MACE-MPA-0 (machine-learned potential) gives La6Ti3O2 (#139) (remark: without LO-TO splitting) an ω_max(Γ) of 333 1/cm. r²SCAN+rVV10 predicts that RaSrTe2 (#166) has a distance to the convex hull of 16 meV per atom, a crystal binding energy relative to isolated atoms of 4.16 eV/atom, a ρ of 5.65 g/cm³ and an energy of formation including the spin-orbit interaction of -1.995 eV/atom.